DFT results

1. Ni3Co2Si10 (#139), substitutional Sb impurity at the Si site (site 3 of 3), 5% Sb: DFT-PBEsol electronic density of states near the Fermi level (within about 0.4 eV) 0.208 states/eV per atom
2. YZr2Ga9 (P4/mmm), Ti substituting for Zr, 1 in 4: GAM electronic density of states near the Fermi level (within about 0.4 eV) 0.415 states/eV per atom
3. ordered Sn0.2Ge0.8 (#88), substitutional In impurity at the Sn site, 1 in 6: HISS electronic density of states near the Fermi level (within about 0.4 eV) 0.137 states/eV per atom
4. GaIr2Ge (#26), 1 + 1 superlattice: DFT (r2SCAN) electronic density of states near the Fermi level (within about 0.4 eV) 0.296 states/eV per atom
5. Tl2Ba3O6 (#139): LAK electronic density of states near the Fermi level (within about 0.4 eV) 0.065 states/eV per atom
6. Ti3Rh3Ni2B (P-62m): vdW-DF2 electronic density of states near the Fermi level (within about 0.4 eV) 0.641 states/eV per atom
7. YNi5B2 (Immm): SOGGA11 electronic density of states near the Fermi level (within about 0.4 eV) 0.553 states/eV per atom
8. In6P2As3Sb (#156), substitutional Sn impurity at the P site (site 1 of 2), 1 in 6: DFT-PBEsol electronic density of states near the Fermi level (within about 0.4 eV) 0.462 states/eV per atom
9. In3S4 (#141): DFT (LDA) electronic density of states near the Fermi level (within about 0.4 eV) 0.324 states/eV per atom
10. Au4MgSr2Ge3 (#115), neutral Au vacancy defect (site 3 of 3), 30-atom cell: DFT (r2SCAN) electronic density of states near the Fermi level (within about 0.4 eV) 0.402 states/eV per atom
11. RhV (#123), substitutional Co impurity at the Rh site, 1 in 16: DFT (r2SCAN) electronic density of states near the Fermi level (within about 0.4 eV) 1.027 states/eV per atom
12. Pt6CrY (#123): DFT-PBEsol electronic density of states near the Fermi level (within about 0.4 eV) 0.948 states/eV per atom, spin polarization near the Fermi level 45.00 %, maximum site-projected spin moment 2.568 Bohr magnetons
13. NbSc2B6 (#191), neutral Sc vacancy defect, 27-atom cell: DFT (LDA) electronic density of states near the Fermi level (within about 0.4 eV) 0.212 states/eV per atom
14. ZnPdTi2 (#216): DFT-PBEsol electronic density of states near the Fermi level (within about 0.4 eV) 0.871 states/eV per atom, spin polarization near the Fermi level 69.30 %, maximum site-projected spin moment 1.088 Bohr magnetons
15. ordered TiS0.5Se0.5Te (#156), on the lattice of Hf2SSeTe2: rVV10 electronic density of states near the Fermi level (within about 0.4 eV) 0.738 states/eV per atom
16. Nb3CoIr2Al6 (Cmmm): HISS electronic density of states near the Fermi level (within about 0.4 eV) 0.220 states/eV per atom
17. Al3RhMg2 (#166): DFT (r2SCAN) electronic density of states near the Fermi level (within about 0.4 eV) 0.339 states/eV per atom
18. Ta3Ru (Fm-3m), neutral Ta-on-Ru antisite, 32-atom cell: TM electronic density of states near the Fermi level (within about 0.4 eV) 0.669 states/eV per atom
19. α-iron disilicide, substitutional Nb impurity at the Si site, 1 in 16: revTPSS electronic density of states near the Fermi level (within about 0.4 eV) 0.466 states/eV per atom
20. MgHfNbC (P2/m), 1 + 1 superlattice: DFT-PBEsol electronic density of states near the Fermi level (within about 0.4 eV) 0.581 states/eV per atom
21. CuAl2O4 (Fd-3m), +0.5% uniaxial strain along [111]: DFT (r2SCAN) (remark: doubtful: the cells may be in different spin or electronic states, so their differences needn't come from the stated change) electronic density of states near the Fermi level (within about 0.4 eV) 0.420 states/eV per atom, spin polarization near the Fermi level -96.05 %, maximum site-projected spin moment 0.671 Bohr magnetons
22. RuCo3Sc4C8 (#121): HISS electronic density of states near the Fermi level (within about 0.4 eV) 0.166 states/eV per atom, excess enthalpy over a mechanical mixture of P4/nmm ScRuC2 and P4/nmm ScCoC2 3.275 meV per atom
23. Pt5Rh (#123): WC electronic density of states near the Fermi level (within about 0.4 eV) 1.554 states/eV per atom
24. IrLa6Te2 (#157): hybrid DFT (HSE06) electronic density of states near the Fermi level (within about 0.4 eV) 0.812 states/eV per atom
25. CuEuSb (#194), substitutional Ge impurity at the Sb site, 1 in 8: DFT-PBEsol (remark: doubtful) electronic density of states near the Fermi level (within about 0.4 eV) 2.564 states/eV per atom
26. SnTi4N2O (#187): DFT-PBEsol electronic density of states near the Fermi level (within about 0.4 eV) 0.514 states/eV per atom
27. La8Ge5As (#82), neutral C interstitial, 28-atom cell: r2SCAN+SOC electronic density of states near the Fermi level (within about 0.4 eV) 0.549 states/eV per atom
28. Bi3Ga3Zr10 (#189), neutral Ga vacancy defect, 32-atom cell: r2SCAN+SOC electronic density of states near the Fermi level (within about 0.4 eV) 0.707 states/eV per atom
29. Ti3TaC4 (#65), neutral Ti vacancy defect (site 1 of 2), 32-atom cell: DFT (r2SCAN) electronic density of states near the Fermi level (within about 0.4 eV) 0.236 states/eV per atom
30. Al6Ga2GdLa (#38): PBEsol+U electronic density of states near the Fermi level (within about 0.4 eV) 0.458 states/eV per atom, spin polarization near the Fermi level 1.49 %, maximum site-projected spin moment 6.951 Bohr magnetons
31. Al4Ni2CoIr (#107): mBEEF electronic density of states near the Fermi level (within about 0.4 eV) 0.477 states/eV per atom
32. Pt4Ni3Al2 (C2/m), Co substituting for Pt (next to 4 Al, 4 Ni and 4 Pt), 1 in 16: vdW-DF electronic density of states near the Fermi level (within about 0.4 eV) 0.953 states/eV per atom, spin polarization near the Fermi level -19.39 %, net spin magnetic moment per cell 4.243 Bohr magnetons, maximum site-projected spin moment 1.400 Bohr magnetons